Y2ScCu4Si4 (Immm) by r2SCAN meta-GGA → density of states at the Fermi level 0.19 per eV per atom
ZrSn3 (Cmcm, No. 63) by r2SCAN meta-GGA → density of states at the Fermi level 0.32 per eV per atom
ZrZnIn (Cmmm) by r2SCAN meta-GGA → density of states at the Fermi level 0.41 per eV per atom
Sr2Pd2Sb (C2/c, No. 15) by r²SCAN+rVV10 → density of states at the Fermi level 0.40 per eV per atom
Ba2Ir2As2N (P-1, No. 2) by r2SCAN meta-GGA → density of states at the Fermi level 0.43 per eV per atom
Mg2IrIn (P63/mmc, No. 194) by r2SCAN meta-GGA → density of states at the Fermi level 0.45 per eV per atom
Sc2Co2Sn2C (C2/m) by r2SCAN meta-GGA → density of states at the Fermi level 0.62 per eV per atom
ScTiZn6 (P-6m2, No. 187) by r2SCAN meta-GGA → density of states at the Fermi level 0.37 per eV per atom
Rb2TaPo3O12 (R-3m, No. 166) by r2SCAN meta-GGA → density of states at the Fermi level 0.18 per eV per atom
La10Sn4O3 (I4/mmm, No. 139) by r2SCAN meta-GGA → density of states at the Fermi level 0.87 per eV per atom
Zr5Mn (Cmmm, No. 65) by r2SCAN meta-GGA → density of states at the Fermi level 0.60 per eV per atom
Pd3Cu2B (Cmmm, No. 65) by r2SCAN meta-GGA → density of states at the Fermi level 0.32 per eV per atom
Hf4PdZn3 (P4/mmm, No. 123) by r2SCAN meta-GGA → density of states at the Fermi level 0.51 per eV per atom
Y3ZnSn2 (Pnma, No. 62) by r2SCAN meta-GGA → density of states at the Fermi level 0.51 per eV per atom
La3Co4Ni2 (C2/m) by r2SCAN meta-GGA → density of states at the Fermi level 0.56 per eV per atom
RhPd8Zn2 (C2/m, No. 12) by r2SCAN meta-GGA → density of states at the Fermi level 0.97 per eV per atom
Y8SnBi5 (I-4) by r²SCAN+rVV10 → density of states at the Fermi level 0.43 per eV per atom
MoIr3Al2 (P4/mmm, No. 123) by r2SCAN meta-GGA → density of states at the Fermi level 0.19 per eV per atom
CaMgPt (P-62m, No. 189) by r2SCAN meta-GGA → density of states at the Fermi level 0.33 per eV per atom
EuPtAs (I41md) by r2SCAN meta-GGA → density of states at the Fermi level 0.73 per eV per atom
Ca3Pd7In2 (R-3m, No. 166) by r2SCAN meta-GGA → density of states at the Fermi level 0.40 per eV per atom
Sc3Ni2Rh (P4/mmm) by r2SCAN meta-GGA → density of states at the Fermi level 0.53 per eV per atom
Ho2PdGe6 (Amm2) by r2SCAN meta-GGA → density of states at the Fermi level 0.22 per eV per atom
YPdGe (Imm2, No. 44) by r2SCAN meta-GGA → density of states at the Fermi level 0.36 per eV per atom